Computed values

Formula & Space group & Case & Functional & Result \\
\hline
rhombohedral Y9InSi3S21 & R3, no. 146 & - & r2SCAN meta-GGA & average Bader charge of Y 2.06 e; average Bader charge of In 1.38 e; average Bader charge of Si 2.71 e; average Bader charge of S -1.34 e \\
orthorhombic Cs2CoSe2 & Ibam, no. 72 & - & r²SCAN+rVV10 & dE_g/dP -38.9 meV/GPa; calculated volumetric deformation potential of the energy gap 0.88 eV; calculated volume deformation potential of the minimum direct band gap 0.80 eV; log-log slope of magnetic moment versus volume 0.18; bulk modulus B 22.5 GPa \\
rhombohedral NaInSe2 & R-3m, no. 166 & - & HSE06 + spin-orbit coupling & intrinsic carrier concentration ni at T = 900 K 2.7e+15 cm^-3 \\
tetragonal HfNiSi2 & P4/nmm, no. 129 & - & HSE06 hybrid DFT & elastic constant C33 207.7 GPa; elastic constant C44 124.5 GPa; ν_VRH 0.241; longitudinal sound speed in the polycrystalline material 5.705 km s⁻¹; transverse acoustic velocity vT in polycrystalline form 3.331 km s⁻¹; θD from elastic constants 448.2 K \\
rhombohedral Mg5Mn2Se3Te4 & R3m, no. 160 & - & DFT (PBEsol) & V/N 29 A^3/atom \\
monoclinic C14F8S2 & P21/c, no. 14 & - & HSE06+D3 & mass density 1.981 g/cm3; average nearest-neighbor distance 1.379 Å; lattice parameter a 12.35 Å; b 6.373 Å; lattice parameter c 8.293 Å; interaxial angle β in the conventional cell 99.29 ° \\
cubic AuCu & Pm-3m, no. 221 & (001) in-plane biaxial strain of +2.4% & HSE06 hybrid DFT & DOS near EF (about ±0.2 eV) 0.234 states/eV per atom; Fermi-surface average of vF 15.21 10⁵ m/s \\
trigonal Sc2PtGa3 & P3m1, no. 156 & - & HSE06 hybrid DFT & bulk modulus B 98 GPa \\
tetragonal MgRuCo2C & P4/mmm, no. 123 & (001) in-plane biaxial strain of -1.5% & DFT (PBEsol) & V/N 11 A^3/atom \\
Ba2GeSbAs & P21/m & 121Sb Mössbauer spectrum & r²SCAN+rVV10 & Sb Mössbauer isomer shift with respect to InSb -0.30 mm/s; e²qQ for Sb -12.24 mm/s; electric field gradient Vzz at Sb 27.9 ×10²¹ V/m²; asymmetry parameter η of the Sb EFG tensor 0.89 \\
monoclinic La8RuIr2Pt & P2/m, no. 10 & - & r2SCAN meta-GGA & La–Ru nearest-neighbor distance 2.80 Å; La–Ir nearest-neighbor distance 2.84 Å; La–Pt nearest-neighbor distance 2.92 Å \\
Ba2HfS2Se2 & I4/mmm & - & r2SCAN meta-GGA & ΔEf -2.2 eV per atom \\